MACE-MPA-0 (machine-learned potential) predicts that PdCuAsS [P4/nmm] has a unit cell volume of 171.0 Å³ and a number of formula units Z of 2. r²SCAN+rVV10 gives orthorhombic C$_{4}$H$_{5}$N [#62] a volume of the conventional unit cell of 355.2 Å³, a number of formula units Z of 4 and a volume per atom of 8.880 Å³. rVV10 gives trigonal Se [P3121] (remark: doubtful: it relaxed to a cell whose proportions differ from the given one's by over 8%) a unit cell volume (3 atoms) of 80.29 Å³. PBEsol predicts that Zr2Ga [P63/mmc] has a cell volume V of 116.0 Å³, a number of atoms in the cell of 6 and a volume per atom of 19.34 Å³. rVV10 predicts that monoclinic W$_{2}$Mo$_{3}$S$_{4}$Se$_{6}$ [#8] has a unit cell volume (30 atoms) of 607.8 Å³. PET-OMat-S (machine-learned potential) gives trigonal SiGe$_{15}$ [#156] a unit cell volume of 378.8 Å³ and a number of formula units Z of 1. PBE predicts that orthorhombic CuGaSSe [#25] has a unit-cell volume of 84.22 Å³ and a number of formula units Z of 1. PBEsol predicts that LiCaAs [P63/mmc] has a unit-cell volume (6 atoms) of 120.8 Å³. r2SCAN gives trigonal Li$_{7}$Cd$_{2}$ [#164] a volume of the unit cell (9 atoms) of 166.5 Å³. PBE gives monoclinic SnSi$_{3}$ [#8] a conventional cell volume (8 atoms) of 192.0 Å³. r2SCAN gives orthorhombic ScRuSi$_{2}$ [#62] a cell volume V of 246.9 Å³ and a number of formula units Z of 4. r2SCAN gives CuGaSnS4 [I-4] a volume of the unit cell (14 atoms) of 308.0 Å³. r²SCAN+rVV10 predicts that C6H3Ag2ClO4S [P21/c] has a cell volume of 817.4 Å³ and a number of atoms in the cell of 68. PBE gives rock salt scandium monoarsenide [#225] a cell volume of 165.4 Å³ and a number of atoms in the cell of 8. SevenNet-0+D3(BJ) (machine-learned potential) predicts that monoclinic Sb$_{2}$Ti$_{4}$O$_{11}$ [#12] has a unit-cell volume of 410.2 Å³ and a number of atoms in the cell of 34. PBEsol gives tetragonal silicon dioxide (SiO$_{2}$) [#122] a volume of the conventional unit cell of 182.2 Å³ and a number of formula units Z of 4. r2SCAN gives tetragonal NbBO$_{4}$ [#82] a volume of the conventional unit cell of 212.5 Å³ and a number of formula units Z of 2. r²SCAN+D3(BJ) predicts that 1T-tin(IV) selenide [#164] has a cell volume of 78.89 Å³ and a number of atoms in the cell of 3. PBEsol predicts that L21 TaNi$_{2}$Ga has a unit cell volume (16 atoms) of 206.0 Å³. r2SCAN gives LiScO2 [I41/amd] a volume of the unit cell (16 atoms) of 162.1 Å³. MACE-MPA-0 (machine-learned potential) predicts that K2PdO2 [Immm] has a unit-cell volume (Z = 2) of 181.0 Å³. PBEsol predicts that monoclinic TiPt [#11] has a conventional cell volume (Z = 2) of 60.55 Å³ and a volume per atom of 15.14 Å³. MACE-MPA-0 (machine-learned potential) predicts that rhombohedral YSc$_{2}$Ga$_{2}$N$_{5}$ [#160] has a unit-cell volume (hexagonal axes) of 341.5 Å³ and a number of formula units Z of 3. PBE gives orthorhombic HfZrSi$_{2}$ [#26] a unit-cell volume of 139.6 Å³, a number of formula units Z of 2 and a volume per atom of 17.45 Å³. PBEsol gives ZrO2 [Pca21] a volume of the unit cell (12 atoms) of 134.4 Å³. SevenNet-0 (machine-learned potential) gives tetragonal LiPd$_{2}$Sn$_{2}$ [#129] a cell volume (10 atoms) of 220.2 Å³. TM gives Ca3PtPd8 [R-3m] a unit cell volume (hexagonal axes, 36 atoms) of 650.4 Å³. r²SCAN+U predicts that monoclinic Co$_{3}$Fe$_{6}$Ga$_{3}$O$_{16}$ [#6] has a unit-cell volume (28 atoms) of 297.1 Å³. PET-OMat-S (machine-learned potential) gives TeMoO6 [P4/mbm] a unit cell volume (16 atoms) of 214.5 Å³. PBE predicts that tetragonal YIr$_{4}$B$_{4}$ [#86] has a cell volume V of 232.0 Å³, a number of formula units Z of 2 and a volume per atom of 12.89 Å³. PBEsol gives tetragonal FePd$_{3}$ [#139] a cell volume (8 atoms) of 112.0 Å³. PBE predicts that Co [Fm-3m] has a unit cell volume of 43.58 Å³ and a number of atoms in the cell of 4.